r2SCAN+rVV10 predicts that K8O3Br2 (space group C2/m, No. 12) has an electron effective mass along a direction 22° from [001] of 0.46 m_0, an effective mass of electrons along the crystallographic b axis of 0.48 m_0 and an electron effective mass along a direction 15° from [101] of 0.49 m_0.